DFT results

1. TcSrLi3N3 (R-3, no. 148): r2SCAN unit cell volume (hexagonal axes) 578.9 Å³, number of formula units Z 6
2. Cd8Ni3Ir3 (C2/m, no. 12): PBE volume of the conventional unit cell (Z = 2) 498.4 Å³, volume per atom 17.80 Å³
3. Ga2Ca3Si3O12 garnet: r2SCAN unit cell volume (160 atoms) 1720 Å³
4. Ir6W2B (P-3m1, no. 164): r2SCAN conventional cell volume 125.0 Å³, number of formula units Z 1
5. Ga2NiLu3Ge3 (P-62m, no. 189): PBEsol cell volume V (Z = 1) 161.6 Å³
6. β-HgS: PBE cell volume V 215.8 Å³, number of formula units Z 4, volume per atom 26.98 Å³
7. SnZrHf2S8 (P2/m, no. 10): PBE+D3(BJ) volume of the unit cell (12 atoms) 263.7 Å³
8. Rb2K2CsF5 (C2/m, no. 12): r2SCAN+D3(BJ)-ATM cell volume (20 atoms) 430.8 Å³
9. PtTe2 (P21/c, no. 14): r2SCAN+rVV10 volume of the unit cell (6 atoms) 149.5 Å³
10. LiAu (P2/m): PET-MAD-S 1.6 (machine-learned potential) conventional cell volume 94.08 Å³, number of formula units Z 3
11. SnGa3Y4 (Pmm2, no. 25): r2SCAN unit-cell volume 198.6 Å³, number of atoms in the cell 8
12. Ag2SiTe3 (Cmc21, no. 36): r2SCAN cell volume (24 atoms) 730.4 Å³
13. LuLa4S4Cl (I4/m, no. 87): r2SCAN volume of the conventional unit cell (20 atoms) 485.2 Å³
14. Ru3Zr2Hf (P4/mmm, no. 123): HSE06 unit-cell volume (Z = 1) 102.2 Å³, volume per atom 17.04 Å³
15. SrSbO2Cl (P21/m, no. 11): r2SCAN volume of the unit cell (Z = 2) 213.8 Å³, volume per atom 21.38 Å³
16. PaCF (C2/m): r2SCAN cell volume (12 atoms) 170.8 Å³
17. Mn3Se4O12 (P-1, no. 2): r2SCAN+U+rVV10 cell volume (38 atoms) 529.0 Å³
18. Sc4Ba3O9 (R-3, no. 148): PBEsol volume of the conventional unit cell (hexagonal axes) 677.5 Å³, number of atoms in the cell 48
19. IrEuSi2 (Cmcm, no. 63): r2SCAN unit cell volume 301.4 Å³, number of atoms in the cell 16
20. WFeCsO5 (C2221, no. 20): PBE conventional cell volume (Z = 4) 775.0 Å³
21. GaZnYO4 (P-1, no. 2): r2SCAN unit cell volume 516.6 Å³, number of atoms in the cell 42
22. SrCaZnSbAs (Cmc21): r2SCAN+rVV10 unit-cell volume (Z = 4) 551.4 Å³, volume per atom 27.57 Å³
23. C4Cl6 (C2/m, no. 12): r2SCAN+D3(BJ) (remark: doubtful) unit-cell volume (20 atoms) 509.8 Å³, volume per atom 25.49 Å³
24. ScY7 (Fm-3m, no. 225): r2SCAN volume of the conventional unit cell 1051 Å³, number of atoms in the cell 32
25. Na (Im-3m): PBEsol volume of the unit cell 72.62 Å³, number of atoms in the cell 2, volume per atom 36.31 Å³
26. orthorhombic Zn2BaAs2: revPBE+D3 cell volume V 445.8 Å³, number of formula units Z 4
27. Ca3SiN3 (R-3, no. 148): r2SCAN unit cell volume (hexagonal axes, 42 atoms) 643.4 Å³
28. GaInLu4N6 (P2/m, no. 10): HSE06 cell volume 151.4 Å³, number of formula units Z 1, volume per atom 12.62 Å³
29. Sn2Ge3Se2Te3 (Imm2, no. 44): r2SCAN volume of the conventional unit cell (20 atoms) 565.4 Å³
30. Hf2Y2GeSi (P4mm, no. 99): r2SCAN unit cell volume 135.7 Å³, number of formula units Z 1
31. AgZrMg (P4/nmm, no. 129): LDA volume of the conventional unit cell (6 atoms) 115.7 Å³
32. Sc2Ge2Se5 (P-3m1, no. 164): LDA volume of the conventional unit cell 197.6 Å³, number of formula units Z 1